Computed values

Task: estimate the PET-MAD-S 1.6 (machine-learned potential) result for CuNb₁₃O₃₃ (C2/m, #12).
Answer: cell volume (94 atoms) 1334 Å³